Calculated properties

G0W0 from r2SCAN predicts that triclinic B2S3 (P1) (gap: G0W0, wavelength: 589, thickness: 500) has a calculated G0W0 band gap to which the spectrum is shifted of 4.06 eV. Experiment gives B2S3 (phase not stated) a band gap of 3.7 eV.